Task: estimate the DFT (LDA) result for LaIrSiO [No. 129].
Answer: unit-cell volume 128.0 Å³ and number of atoms in the cell 8

Task: estimate the SCAN result for orthorhombic BeSiN2 [No. 33].
Answer: unit cell volume (Z = 4) 132.8 Å³

Task: estimate the DFT-PBE result for ZrVF6 [Fm-3m].
Answer: conventional cell volume 548.4 Å³ and number of atoms in the cell 32

Task: estimate the SCAN+rVV10 result for ScAlPAs [No. 8].
Answer: unit cell volume (Z = 4) 330.2 Å³

Task: estimate the DFT (r2SCAN) result for ZrTi2O [No. 65].
Answer: volume of the conventional unit cell 118.5 Å³ and number of formula units Z 2

Q: What does r2SCAN+rVV10 give for K3Ir4Sn4 [I-43m]?
A: The conventional cell volume is 531.5 Å³, the number of atoms in the cell is 22 and the volume per atom is 24.16 Å³.

Task: estimate the DFT-PBE result for Cs2HBr [P4/mmm].
Answer: volume of the conventional unit cell (4 atoms) 145.1 Å³

Task: estimate the mBEEF result for HfFeMg4 [No. 216] (remark: not the ground state).
Answer: cell volume V 478.4 Å³, number of formula units Z 4 and volume per atom 19.93 Å³

Q: What does MS2 give for RbGaPH [No. 156]?
A: The conventional cell volume is 86.86 Å³, the number of atoms in the cell is 4 and the volume per atom is 21.71 Å³.

Q: What does PET-MAD-S 1.6 (machine-learned potential) give for YScAu2Si2 [No. 156]?
A: The unit-cell volume (Z = 1) is 114.4 Å³.

Q: What does DFT (r2SCAN) give for CsCl-type MgRh [Pm-3m]?
A: The unit cell volume (2 atoms) is 29.50 Å³.

Task: estimate the DFT-PBEsol result for CeCoSi2 [No. 63].
Answer: unit cell volume 259.7 Å³ and number of atoms in the cell 16

Task: estimate the DFT (r2SCAN) result for Ti6Ir7Ga16 [No. 225].
Answer: volume of the unit cell 1783 Å³, number of atoms in the cell 116 and volume per atom 15.37 Å³

Q: What does DFT (LDA) give for WMoSe2Te2 [No. 156]?
A: The conventional cell volume is 130.2 Å³ and the number of atoms in the cell is 6.

Task: estimate the DFT (r2SCAN) result for Ca2La4Sn2ON [No. 139].
Answer: unit cell volume (Z = 2) 505.8 Å³ and volume per atom 25.29 Å³

Task: estimate the SevenNet-l3i5 (machine-learned potential) result for Sr2GeO4 [Ama2].
Answer: cell volume V 449.5 Å³ and number of atoms in the cell 28

Task: estimate the DFT (r2SCAN) result for TiCu4ZnAl2 [No. 123].
Answer: cell volume V 105.2 Å³, number of atoms in the cell 8 and volume per atom 13.15 Å³

Task: estimate the DFT (r2SCAN) result for NiPt5In2 [No. 139].
Answer: unit cell volume (Z = 2) 251.8 Å³

Q: What does DFT-PBEsol give for ZnAl2O4 [No. 63]?
A: The volume of the unit cell (28 atoms) is 243.4 Å³.

Q: What does HSEsol give for Cs2SiAs2 [Ibam]?
A: The volume of the conventional unit cell (Z = 4) is 693.2 Å³.

Task: estimate the DFT (r2SCAN) result for sellaite (MgF2).
Answer: unit cell volume 65.08 Å³ and number of atoms in the cell 6

Task: estimate the DFT-PBE result for PtAl4 [No. 139].
Answer: unit cell volume 158.3 Å³, number of formula units Z 2 and volume per atom 15.83 Å³

Task: estimate the DFT (LDA) result for rock-salt AlP [No. 225].
Answer: unit cell volume 125.2 Å³ and number of formula units Z 4

Q: What does vdW-DF3-opt2 give for Hf3C [Immm]?
A: The unit cell volume is 143.0 Å³, the number of formula units Z is 2 and the volume per atom is 17.88 Å³.